Simulation summary

optB86b-vdW run on guanajuatite (bismuth selenide), (100) slab, thickness t = 5.8 Å finished: surface ionisation energy = 5.7 eV
phonons alone in PBEsol, at 300 K run on cubic IrSrAs (space group P2_13, #198) finished: 300 K mean free path of conduction electrons = 9.0 nm
SCAN run on cubic Au5Cd (space group F-43m, #216) (remark: doubtful: it includes the strain energy of another functional's geometry) finished: E_form = 0.0 eV atom⁻¹
DFT (r2SCAN) run on akimotoite (MgSiO3) (space group R-3) finished: E_form = -3.0 eV atom⁻¹; vs experiment: formation enthalpy -1486.6 kJ/mol, or -3.0815 eV/atom (ilmenite, 298.15 K)
DD-RSH-CAM with spin-orbit coupling run on Cs2NbSbO6 (space group P21/m) finished: theoretical bandgap energy = 6.7 eV
DFT (r2SCAN) run on monoclinic BaGe2S4 (space group C2, #5) finished: density = 3.75 g/cc, energy relative to the most stable decomposition products = 71 meV per atom, cohesive energy E_c = 4.06 eV atom⁻¹
DFT (r2SCAN) run on orthorhombic Cr2CdSe3S (space group Imm2, #44) finished: stabilization energy of the most stable spin configuration found, collinear or not, relative to the trial's own configuration = 0.0 meV per magnetic atom, energy lowering due to spin noncollinearity with the structure frozen = 0.0 meV per magnetic atom, stabilisation energy of non-collinear magnetic order with respect to the lowest-energy collinear order = 0.0 meV per magnetic atom, stabilisation energy of non-coplanar magnetic order with respect to the lowest-energy planar or collinear order = 0.0 meV per magnetic atom, energy of the FM state above the lowest magnetic order (collinear or noncollinear) = 0.0 meV per magnetic atom, magnetization allowing for noncollinear spins = 0.46 T
DFT (PBEsol) run on TiTaNb2N4 (space group P4mm) finished: N(E) within ~0.2 eV of E_F = 0.444 states/eV per atom, Voigt–Reuss–Hill shear modulus = 144.9 GPa, VRH Young's modulus = 379.0 GPa, second-order elastic constant C11 = 525.3 GPa, second-order elastic constant C12 = 310.9 GPa, second-order elastic constant C13 = 185.6 GPa
DFT (PBEsol) run on tetragonal ordered Mg0.5Cd0.5S (space group P-4m2, #115), +2% (001) biaxial strain finished: frequency of the lowest Γ-point optical mode (negative values denote imaginary frequencies) = 85.67 1/cm, directionally averaged lattice thermal conductivity κ_L at 300 K = 11.47 W/(m K), lattice thermal conductivity perpendicular to the c axis at 300 K = 12.60 W/(m K), phonon thermal conductivity along the c-axis at 300 K = 9.193 W/(m K), κ_l,avg (300 K, no isotope scattering) = 11.82 W/(m K)
PET-MAD, harmonic (on a structure that the potential relaxed and DFT didn't) run on cubic BiAuNa (space group F-43m, #216) finished: lowest Γ-point optical phonon frequency from a machine-learned potential (negative if imaginary) = 79 1/cm, MLIP highest zone-center phonon frequency without the non-analytical correction = 176 1/cm, MLIP-predicted frequency of the softest cell-doubling mode (negative for an unstable mode) = 35 1/cm, MLIP minimum phonon frequency ω_min (negative if imaginary, otherwise 0) = 0 1/cm, maximum phonon frequency (machine-learning potential) = 188 1/cm, mean phonon frequency ⟨ω⟩ (MLIP) = 100 1/cm
hybrid DFT (HSE06) run on PON (space group P41) finished: theoretical lowest direct bandgap = 7.24 eV
r2SCAN+rVV10 run on trigonal ZrSiTe (zirconium silicon telluride) (space group P-3m1, #164) finished: density = 5.88 g/cc, cohesive energy E_c = 5.21 eV atom⁻¹, density of states at the Fermi level = 0.24 per eV per atom; vs experiment: ZrSiTe (tetragonal, P4/nmm): density 6.309 g/cm³ (X-ray density from lattice parameters)